compound  symmetry  theory  result
L12 CdPt3  -  GGA-PBE  cell volume V (Z = 1) 65.80 Å³
RhW3  Pm-3m, no. 221  SCAN  unit cell volume 59.80 Å³; number of atoms in the cell 4
HfPb2O6  P-31m  GGA-PBEsol  unit-cell volume 118.6 Å³; number of formula units Z 1; volume per atom 13.18 Å³
C49 hafnium digermanide  -  PET-OMat-S (machine-learned potential)  unit-cell volume (Z = 4) 217.2 Å³; volume per atom 18.10 Å³
CoNbHfGe2  C2/m, no. 12  PET-OMat-S (machine-learned potential)  volume of the conventional unit cell (20 atoms) 319.4 Å³; volume per atom 15.97 Å³
Ta2V3Mn  R-3m  GGA-PBEsol  unit cell volume (hexagonal axes) 254.6 Å³; number of formula units Z 3; volume per atom 14.14 Å³
Sn2Pb3S5  R-3m, no. 166  GGA-PBEsol  unit-cell volume (hexagonal axes) 745.9 Å³; number of formula units Z 3
ThTi2O6  C2/m  GGA-PBE  unit cell volume 236.2 Å³; number of atoms in the cell 18
Zr2PSe2  R-3m  r²SCAN+rVV10  volume of the unit cell (hexagonal axes, 15 atoms) 336.0 Å³
H2O  C2221  DFT-LDA  unit cell volume (Z = 8) 188.7 Å³
Ta3TiC4  Pm-3m, no. 221  GGA-PBEsol  unit-cell volume 85.68 Å³; number of formula units Z 1; volume per atom 10.71 Å³
NbTiSiGe  Pmm2, no. 25  MS2  unit-cell volume (Z = 2) 126.0 Å³; volume per atom 15.75 Å³
AlGa2CdBa  I-4m2, no. 119  DFT-LDA  unit-cell volume 222.1 Å³; number of atoms in the cell 10; volume per atom 22.21 Å³
ScGaAlN3  I4mm  GGA-PBEsol  volume of the unit cell (12 atoms) 117.2 Å³
Sn8Ti3  Pmmm, no. 47  r²SCAN  unit cell volume 274.2 Å³; number of formula units Z 1
Zr5Ge2Bi2  Cmce, no. 64  r²SCAN  conventional cell volume 797.0 Å³; number of formula units Z 4; volume per atom 22.14 Å³